HfIr₂Sc (Fm3̄m) was studied in DFT (LDA), where its atomic volume equals 16.3 A^3/atom. Pt₂RhLa₂Ca₂ (C2/m) was studied in DFT (r2SCAN), where its atomic volume equals 27.9 A^3/atom. CsHgNO3Cl2 (P63/mmc) (-0.5% biaxial strain in the (10-10) plane) was studied in DFT-PBEsol, where its atomic volume equals 21.6 A^3/atom. Within DFT-PBEsol, IrMnBr₆ (R3̄) is found to have an atomic volume of 23.9 A^3/atom. Within r2SCAN+rVV10, HfSbPS₆ (P2₁/c) is found to have an atomic volume of 25.0 A^3/atom. Within DFT (r2SCAN), Pd₂YP₂ (I4/mmm) is found to have an atomic volume of 16.4 A^3/atom. Within r2SCAN+rVV10, WSnHfSe₆ (P1̄) is found to have an atomic volume of 24.5 A^3/atom. Within r2SCAN+rVV10, PbBaRb₂Br₆ (P2₁/c) is found to have an atomic volume of 38.9 A^3/atom. Within DFT-PBEsol, TaIn₂KSe₄ (I4̄2m) is found to have an atomic volume of 29.3 A^3/atom. Within OFR2, TiSi (C2/c) is found to have an atomic volume of 14.6 A^3/atom. Within hybrid DFT (HSE06), GaAuNiPt (P4mm) is found to have an atomic volume of 14.2 A^3/atom. Within hybrid DFT (HSE06), Mg₄HgSe₂Te₃ (R3m) is found to have an atomic volume of 31.0 A^3/atom. TaZrB₄ (P6/mmm) (spin-paired calculation) was studied in DFT (r2SCAN), where its atomic volume equals 9.7 A^3/atom. Within DFT-PBEsol, LaIrSbO6 (P312) is found to have an atomic volume of 13.9 A^3/atom. A random alloy of Sr3Si0.875Ge0.125O (Pnma) was studied in r2SCAN+rVV10, where its atomic volume equals 25.4 A^3/atom. NiCr2TiO6 (R3) was studied in r2SCAN+U, where its atomic volume equals 9.9 A^3/atom.